{"compound": "Pa-3 RuTe2(111) on P63/mmc MoSe2(0001)", "method": "r2SCAN+rVV10 with HSE06 band edges", "Ev(RuTe₂) - Ev(MoSe₂) [eV]": -0.49, "Ec(RuTe₂) - Ec(MoSe₂) [eV]": -1.19}
{"compound": "AlN(0001)A deposited on V₂O₅(001)", "method": "r2SCAN+rVV10 with HSE06 band edges", "Ev(AlN) - Ev(V₂O₅) [eV]": -0.04, "Ec(AlN) - Ec(V₂O₅) [eV]": 2.77}
{"compound": "ThSiO₄(100) deposited on hexagonal MoTe₂(0001)", "method": "r2SCAN+rVV10 with HSE06 band edges", "Ev(ThSiO₄) - Ev(MoTe₂) [eV]": -3.13, "Ec(ThSiO₄) - Ec(MoTe₂) [eV]": 2.47}
{"compound": "CuGaSe₂(101) deposited on AgGaS₂(101)", "method": "r2SCAN+rVV10 with dielectric-dependent hybrid r2SCAN band edges", "remark": "not checked against measurements", "Ev(CuGaSe₂) - Ev(AgGaS₂) [eV]": 1.11, "Ec(CuGaSe₂) - Ec(AgGaS₂) [eV]": -0.22}
{"compound": "P4/nmm WO3(001) on I41/amd TiO2(112)", "method": "r2SCAN+rVV10 with HSE06 band edges", "Ev(WO₃) - Ev(TiO₂) [eV]": 0.0344, "Ec(WO₃) - Ec(TiO₂) [eV]": -1.89}
{"compound": "P63/mmc BN(0001) on P-3m1 BaMg2Sb2(0001)", "method": "r2SCAN+rVV10 with HSE06 band edges", "Ev(BN) - Ev(BaMg₂Sb₂) [eV]": -3.01, "Ec(BN) - Ec(BaMg₂Sb₂) [eV]": 1.34}
{"compound": "SiGe(110) deposited on ScAl₃N₄(010) [wurtzite (11-20)]", "method": "r2SCAN+rVV10 with HSE06 band edges", "Ev(SiGe) - Ev(ScAl₃N₄) [eV]": 2.78, "Ec(SiGe) - Ec(ScAl₃N₄) [eV]": -1.25}
{"compound": "P41212 SiO2(001) on Fd-3m Ge(111), fit 2", "method": "r2SCAN+rVV10 with HSE06 band edges", "Ev(SiO₂) - Ev(Ge) [eV]": -3.70, "Ec(SiO₂) - Ec(Ge) [eV]": 3.18}
{"compound": "TiO₂(101) (P4₂/mnm) deposited on SrSb₂O₆(11-20)", "method": "r2SCAN+rVV10 with HSE06 band edges", "Ev(TiO₂) - Ev(SrSb₂O₆) [eV]": 2.03, "Ec(TiO₂) - Ec(SrSb₂O₆) [eV]": 0.55}
{"compound": "LiC(101) deposited on Li₂S(110)", "method": "r2SCAN+rVV10 with HSE06 band edges", "Ev(LiC) - Ev(Li₂S) [eV]": -1.39, "Ec(LiC) - Ec(Li₂S) [eV]": -1.07}
{"compound": "BP(111)B deposited on Al₅C₃N(0001)", "method": "r2SCAN+rVV10 with HSE06 band edges", "Ev(BP) - Ev(Al₅C₃N) [eV]": 1.62, "Ec(BP) - Ec(Al₅C₃N) [eV]": 1.27}
{"compound": "Cu₂HgSiS₄(110) deposited on Ba₄Ta₂O₉(10-12)", "method": "r2SCAN+rVV10 with HSE06 band edges", "Ev(Cu₂HgSiS₄) - Ev(Ba₄Ta₂O₉) [eV]": 1.93, "Ec(Cu₂HgSiS₄) - Ec(Ba₄Ta₂O₉) [eV]": -2.03}
{"compound": "hexagonal BN(0001) deposited on PtO₂(010)", "method": "r2SCAN+rVV10 with HSE06 band edges", "Ev(BN) - Ev(PtO₂) [eV]": 0.35, "Ec(BN) - Ec(PtO₂) [eV]": 3.75}
{"compound": "hexagonal GaN(10-10) deposited on 6H SiC(0001)A, coincidence cell 2", "method": "hybrid DFT (HSE06)", "remark": "this method missed its lab check", "Ev(GaN) - Ev(SiC) [eV]": -0.82, "Ec(GaN) - Ec(SiC) [eV]": -0.51}
{"compound": "K₂PtCl₄(100) deposited on K₂PdCl₄(100), coincidence cell 2", "method": "r2SCAN+rVV10 with HSE06 band edges", "Ev(K₂PtCl₄) - Ev(K₂PdCl₄) [eV]": 0.841, "Ec(K₂PtCl₄) - Ec(K₂PdCl₄) [eV]": 0.863}
{"compound": "SiGe(110) deposited on InGaP₂(100) [zincblende (110)], coincidence cell 3", "method": "r2SCAN+rVV10 with HSE06 band edges", "remark": "this method missed its lab check", "Ev(SiGe) - Ev(InGaP₂) [eV]": 0.59, "Ec(SiGe) - Ec(InGaP₂) [eV]": -0.19}